Task: estimate the r2SCAN result for RbMnO2 in P-1.
Answer: magnetization M 0.0 μB/atom